Calculated properties

1. InBAsSb (Pmm2): DFT (PBE) unit cell volume (Z = 1) 95.32 Å³
2. Co5B2P (I4/mcm): DFT (r2SCAN) cell volume (32 atoms) 292.2 Å³
3. (H3S)(BF4) (P-1): r²SCAN+rVV10 unit cell volume 192.1 Å³, number of atoms in the cell 18
4. Zr3Ir2AuAl3 (P-62m): DFT (PBEsol) cell volume V 156.5 Å³, number of atoms in the cell 9
5. Cd4SSeTe2 (I-42m): Stillinger-Weber (force field) volume of the unit cell 478.9 Å³, number of formula units Z 2
6. rock-salt CaO (Fm-3m): DFT (PBEsol) unit cell volume 108.4 Å³, number of atoms in the cell 8
7. InOF (Fddd): DFT (PBE) volume of the conventional unit cell 631.5 Å³, number of atoms in the cell 48
8. CdZnSSe (P3m1): DFT (LDA) conventional cell volume 91.51 Å³, number of atoms in the cell 4, volume per atom 22.88 Å³
9. RbNaH2I4 (I222): hybrid DFT (HSE06) cell volume 601.9 Å³, number of formula units Z 2
10. Sr2AuZn (Amm2): DFT (r2SCAN) volume of the unit cell (Z = 2) 242.4 Å³
11. YCu2Al5 (Immm): DFT (r2SCAN) unit cell volume (Z = 2) 267.0 Å³, volume per atom 16.69 Å³
12. ZrP2S6 (Fdd2): DFT (PBEsol) unit-cell volume (Z = 8) 1971 Å³